Within r2SCAN+rVV10, Cu₂SiTe₃ in Imm2 is found to have a volume of the unit cell of 307.7 Å³ and a number of formula units Z of 2.

Na₃PO₃S in R3c was studied in DFT (r2SCAN), where its volume of the unit cell (hexagonal axes, 48 atoms) equals 733.9 Å³.

Within hybrid DFT (HSE06), ZrSi₂C₃ in Imm2 is found to have a volume of the unit cell (Z = 2) of 144.8 Å³.

SrCa in P6̄m2 was studied in DFT (r2SCAN), where its volume of the unit cell equals 99.82 Å³, its number of atoms in the cell equals 2 and its volume per atom equals 49.91 Å³.

MnCoZn4 in Immm was studied in HSE12, where its volume of the unit cell equals 173.9 Å³ and its number of formula units Z equals 2.

lithium hexafluorohafnate in P3̄1m was studied in DFT (r2SCAN), where its volume of the unit cell (Z = 1) equals 97.74 Å³.

MgZr2O5 in Cmcm was studied in DFT-PBEsol, where its volume of the unit cell equals 428.1 Å³ and its number of atoms in the cell equals 32.

Rh₄Sn₇Pb in P4̄3m was studied in DFT-PBEsol, where its volume of the unit cell equals 256.3 Å³ and its number of atoms in the cell equals 12.

Cu2P in Fm-3m was studied in DFT (r2SCAN), where its volume of the unit cell (12 atoms) equals 161.5 Å³.

Tl2YScTe4 in P2/m was studied in r2SCAN+rVV10, where its volume of the unit cell (8 atoms) equals 261.0 Å³.

LiMgNi₆C₂ in Fm3̄m was studied in DFT-PBE, where its volume of the unit cell (40 atoms) equals 435.2 Å³.

Within DFT (r2SCAN), Bi6CdO4(PO4)4 in P-1 is found to have a volume of the unit cell (31 atoms) of 417.3 Å³.

silicon carbide in Fmmm was studied in PET-MAD-S 1.6 (machine-learned potential), where its volume of the unit cell (Z = 8) equals 183.2 Å³.

Within hybrid DFT (HSE06), Sr₆SeTe₅ in C2/m is found to have a volume of the unit cell (24 atoms) of 873.0 Å³.

Within hybrid DFT (HSE06), Cu₂SiSe₂S in Cc is found to have a volume of the unit cell of 474.7 Å³ and a number of atoms in the cell of 24.

In₅AlAs₂P₂Sb₂ in Pm was studied in SG4, where its volume of the unit cell (Z = 1) equals 339.2 Å³.